DFT-r2SCAN gives Hf2FeRh in P4/mmm a net moment of 0.00 μB per atom.
r2SCAN+U predicts that La3GdCu2O8 in P4mm has an electrons per atom (filled shells, La 5d) of 1.2, a band centre from the valence band top (filled shells, La 5d) of -2.15 eV, an electrons per atom (filled shells, La 4f) of 0.2, a band centre from the valence band top (filled shells, La 4f) of -1.13 eV, an electrons per atom (filled shells, Gd 5d) of 1.2 and a band centre from the valence band top (filled shells, Gd 5d) of -2.20 eV.
DFT-r2SCAN predicts that Ca3Ta2O8 in I4_1/a (600 K) has a frequency below which heat is carried in 100 nm grains (50%) of 52 cm-1 and a frequency below which heat is carried in 100 nm grains (90%) of 318 cm-1.
DFT-r2SCAN predicts that KLiSO4 (potassium lithium sulphate) in P31c has a mean Bader basin volume (K) of 19.7 Å³, a mean Bader basin volume (Li) of 3.0 Å³, a mean Bader basin volume (S) of 3.5 Å³ and a mean Bader basin volume (O) of 17.2 Å³.
DFT-PBEsol gives HfRhCuSi2 in I-4m2 an elastic constant C33 of 304.7 GPa, an elastic constant C44 of 83.48 GPa, a Poisson's ratio (Hill average) of 0.337, a longitudinal speed of sound in a polycrystal of 5.451 km/s, a transverse speed of sound in a polycrystal of 2.700 km/s and an elastic Debye temperature of 371.4 K.
DFT-r2SCAN predicts that Pu2AsO2 in P-3m1 has a computed band gap of 0.00 eV.
SevenNet-0 (machine-learned potential) predicts that Zn3Se2Te in P3m1 (remark: without LO-TO splitting) has a top optical phonon of 203 cm⁻¹.
r2SCAN+rVV10 predicts that RbAgSnBr4 in P2_1/m has a mean Bader basin volume (Rb) of 28.8 Å³, a mean Bader basin volume (Ag) of 22.0 Å³, a mean Bader basin volume (Sn) of 25.4 Å³ and a mean Bader basin volume (Br) of 37.2 Å³.
r2SCAN with HSE06 band edges predicts that fluorine at the oxygen position in BaAg2MgV2O8 in P-3 (crystallographic site 2d, x/a = 1/3, y/b = 2/3, z/c = 0.98) (remark: further charges may be stable) has a transition level above valence band (+1/0) of 2.82 eV and a transition level below conduction band (+1/0) of 1.61 eV.
In the lab, ThIn3 (Pm-3m) shows a density of 9.25 g/cm³ (L12, 298 K, X-ray powder diffraction). DFT-r2SCAN gives AuCu3-type ThIn3 a shear modulus of 35.1 GPa, a Young's modulus of 90.6 GPa, a Poisson ratio of 0.29, a density of 9.08 g/cm³, a hydrostatic bulk modulus of 71.8 GPa and a universal anisotropy index of 0.22.
r2SCAN with HSE06 band edges predicts that TiH2 on top of β-Ga2O3 (010) (remark: this method failed its lab check) has an electron barrier of 0.14 eV and a hole barrier of 4.04 eV.
DFT-r2SCAN gives Sc2Zr2GeSi2Se in Pmmn an elongation of the equilibrium shape of 1.02, a flatness of the equilibrium shape of 2.65, a share of the equilibrium shape on its main form of face of 55 %, a mean surface energy of the equilibrium shape of 0.67 J/m², a formation energy of a 5 nm particle of -0.996 eV per atom and a sphericity of the equilibrium shape of 0.74.
DFT-r2SCAN predicts that Ba2La2O5 in Pnma has a gap slope with pressure of 34.6 meV/GPa, a computed gap slope with log volume of -2.31 eV, a computed least direct gap slope with log volume of -2.10 eV and a hydrostatic bulk modulus of 66.8 GPa.
r2SCAN+rVV10 gives LiH4IO6·H2O in P-1 a mean Bader charge (Li) of 0.91 e, a mean Bader charge (H) of 0.64 e, a mean Bader charge (I) of 3.67 e and a mean Bader charge (O) of -1.21 e.
DFT-r2SCAN gives ScAuSi in P-62m a sunlight absorbed by an opaque piece of 49 %, a daylight through a 10 nm film of 23 %, a width of hyperbolic range of 0.00 eV and a mean interband ε2 from 800 to 2500 nm of 27.
DFT-r2SCAN predicts that LuGaO3 in P6_3cm has a static permittivity of 12.3.